Computed values

DFT (r2SCAN) run on Zr3Cu4Ge2 (space group P-62m, hexagonal) finished: net magnetic moment μ = 0.00 Bohr magnetons per atom